At the r2SCAN+rVV10 with HSE06 band edges level, 1L-WSeTe/1L-WTeSe (remark: this method failed a lab check: barrier for holes) shows a VBO (bottom layer relative to the top layer) of -0.677 eV.
At the DFT (r2SCAN) level, Sr3TbRhO6 (R-3c) shows a Froehlich coupling parameter of the electron polaron of 5.39, an electron polaron binding energy of 305 meV and a mean longitudinal optical phonon energy of 52 meV.
At the r2SCAN with spin–orbit coupling level, electrons in AlSb (F-43m) shows a maximum PF/τ at 300 K with a Seebeck coefficient of at least 100 μV/K in magnitude of 15 ×10¹⁰ W/(m K² s).
According to r2SCAN+rVV10, rock-salt KF(100) covered by hexagonal LaCu₂(0001), lattice match 2 has a shortest interatomic distance across the interface of 2.25 angstrom and a dipole potential step across the interface of 2.10 eV.
At the r2SCAN+rVV10 level, ThTiO4 (I41/amd) shows a density of 6.43 g/cc, an E_compound − E_competing phases of 57 meV atom⁻¹ and a cohesion energy of 7.53 eV/atom.
According to r2SCAN+rVV10, a 2D sheet of PbBi₂Po₄ (R3̄m) (2 layers) has a cleavage energy of 0.40 J/m².
According to hybrid DFT (HSE06), Zn₃Al (C2/m) (+1% biaxial strain in the (010) plane) has a min. optical phonon freq. at Γ (imag. as negative) of 76.09 1/cm.
At the PBEsol with spin–orbit coupling level, Ta₂Se (P4/nmm) shows an electron-phonon resistivity at 300 K of 140.0 μΩ-cm.
According to DFT (r2SCAN), La₆CoSn₂ (Fm3̄m) has an unscreened Drude plasma energy of 2.74 eV, a lowest plasmon energy of 9.58 eV, a plasmonic FOM (−Re ε/Im ε) at 633 nm of 0.01, an absorptance averaged over the solar spectrum in the opaque limit of 44 %, a luminous transmittance T_lum for a 10 nm thin film of 30 % and a mean imaginary dielectric constant ε₂ due to interband transitions at wavelengths of 800 to 2500 nm of 38.
At the hybrid DFT (HSE06) level, the (100) ZrSnS₃ surface (Pnma) (Sn-terminated, with S (out of ZrS), S, Zr (out of ZrS) and S beneath, from the bulk band edges) shows a surface ionisation energy of 5.17 eV.
At the hybrid DFT (HSE06) level, LiYbW₂O₈ (P2/c) shows a theoretical bandgap energy of 4.64 eV.
At the r2SCAN+rVV10 level, La₆Ge₂AsS₃ (C2/m) shows an ε_2 at 3 eV excluding the intraband (Drude) term of 7.5 and an ε_2 at 5 eV excluding the intraband (Drude) term of 7.0.